- Y₄ZrPd₁₅ in P4/mmm: r²SCAN E above hull 0.0 meV atom⁻¹, cohesive energy 5.07 eV/atom, density of states at the Fermi level 0.27 per eV per atom, γ_bare 12.6 mJ/(mol K²), crystallographic density Dx 10.03 g/cc
- YNbSi in I4/mmm: r²SCAN E above hull 39 meV atom⁻¹, cohesive energy 5.75 eV/atom, density of states at the Fermi level 0.63 per eV per atom, γ_bare 4.44 mJ/(mol K²), crystallographic density Dx 5.61 g/cc
- Pd₉In₂Ga in P4/mmm: r²SCAN E above hull 43 meV atom⁻¹, cohesive energy 4.17 eV/atom, density of states at the Fermi level 0.76 per eV per atom, γ_bare 21.4 mJ/(mol K²), crystallographic density Dx 11.19 g/cc
- Ca₆Rh₂Ag in Immm: r²SCAN E above hull 24 meV atom⁻¹, cohesive energy 3.22 eV/atom, density of states at the Fermi level 0.50 per eV per atom, γ_bare 10.71 mJ/(mol K²), crystallographic density Dx 3.67 g/cc
- ordered Sc₀.₅Al₀.₅N in P4/nmm: PET-OMAD-S (machine-learned potential) lowest optical phonon frequency at Γ (imaginary shown as negative) 166.2 cm-1, average linear thermal expansion coefficient at 300 K 9.816 ppm/°C, CTE perpendicular to c at 300 K 12.21 ppm/°C, linear thermal expansion coefficient parallel to the c axis at 300 K 5.025 ppm/°C, Grüneisen constant γ at 300 K 2.079, constant-pressure heat capacity (Cp) at 300 K 36.72 J/(mol K)
- Pb in Fm-3m: r²SCAN average linear thermal expansion coefficient at 300 K 30.64 ppm/°C, Grüneisen constant γ at 300 K 3.046, constant-pressure heat capacity (Cp) at 300 K 27.30 J/(mol K), S_298.15 66.23 J/(mol K); vs expt.: linear thermal expansion coefficient = 29.5 10⁻⁶/K (fcc, 283 to 373 K), Grüneisen parameter = 2.8, heat capacity = 26.1 J/(mol K) (273 to 373 K, mean over 0 to 100 C), standard entropy = 15.5 cal/(mol K) (298 K, heat capacity integration)
- Sr₂Pt₂In in Immm: r²SCAN E above hull 42 meV atom⁻¹, cohesive energy 4.35 eV/atom, density of states at the Fermi level 0.50 per eV per atom, γ_bare 5.95 mJ/(mol K²), crystallographic density Dx 8.96 g/cc, ΔEf with SOC -0.845 eV/atom
- Ti₂FeCo in P4/mmm: r²SCAN E above hull 1 meV atom⁻¹, cohesive energy 5.01 eV/atom, density of states at the Fermi level 0.43 per eV per atom, γ_bare 4.08 mJ/(mol K²), crystallographic density Dx 6.59 g/cc
- ordered CrSI₀.₅Br₀.₅ in Pmm2: r2SCAN+rVV10 phonon entropy Sph(50 K) 11.7 J/(mol K), phonon entropy Sph(100 K) 31.5 J/(mol K), phonon entropy Sph(200 K) 67.2 J/(mol K), phonon entropy Sph(298 K) 93.0 J/(mol K), phonon entropy Sph(600 K) 142.8 J/(mol K), phonon entropy Sph(1000 K) 180.3 J/(mol K)
- glassy CuHf: r²SCAN (remark: a learned potential made the glass) density of states at the Fermi level 0.72 per eV per atom, Sommerfeld parameter γ without mass enhancement 2.0 ×10⁻⁴ k_B/K per atom
- CaRh₃C in Pm-3m: r²SCAN E above hull 0.0 meV atom⁻¹, cohesive energy 5.49 eV/atom, density of states at the Fermi level 0.72 per eV per atom, γ_bare 8.55 mJ/(mol K²), crystallographic density Dx 8.49 g/cc
- Na₃AgIn₂ in Fd-3m: r²SCAN E above hull 0.0 meV atom⁻¹, cohesive energy 2.01 eV/atom, density of states at the Fermi level 0.36 per eV per atom, γ_bare 5.10 mJ/(mol K²), crystallographic density Dx 4.24 g/cc
- Ag₂CoV₂Te₆ in C2/m: r2SCAN+rVV10 E above hull 132 meV atom⁻¹, cohesive energy 3.51 eV/atom, density of states at the Fermi level 0.31 per eV per atom, γ_bare 8.0 mJ/(mol K²), crystallographic density Dx 6.65 g/cc, ΔEf with SOC -0.213 eV/atom
- MnFeAl₂ in Pmm2: r²SCAN E above hull 33 meV atom⁻¹, cohesive energy 4.03 eV/atom, density of states at the Fermi level 0.45 per eV per atom, γ_bare 4.24 mJ/(mol K²), crystallographic density Dx 5.13 g/cc
- Ti₄AlN₃ MAX phase: PBEsol+DMFT electronic heat capacity coefficient 3.216 mJ/(mol K²); vs expt.: Sommerfeld coefficient = 8.08 mJ/(mol K²)
- BaIrRhCu(11-20) surface in R3m, slab thickness = 4.3 Å: PBEsol+DMFT electronic heat capacity coefficient 28.432 mJ/(mol K²)